Computed values

Calculations on orthorhombic Ti₃Sn (at 4 gigapascals) with HISS yield an average volume per atom of 17 Å³ per atom.

With DFT (r2SCAN), we obtain for Zn2GaAsO6 in C2/c an average volume per atom of 10 Å³ per atom.

With DFT (r2SCAN), we obtain for MgAg₂SnSe₄ in I4̄2m an average volume per atom of 27 Å³ per atom.

With DFT (r2SCAN), we obtain for GdMo₂Al₄ in I4/mmm an average volume per atom of 17 Å³ per atom.